DFT results

- TiSi2C3 [I-4m2], +3% biaxial strain in the (001) plane: DFT (PBEsol) volume 11.5 Å3/atom